Sc2Si2O7(010)/BeO(10-10) stack
functional: r2SCAN+rVV10
work per unit area to separate the interface into two free surfaces: 1.46 J/m²
shortest interfacial contact distance: 1.67 Å
interface dipole: -1.58 eV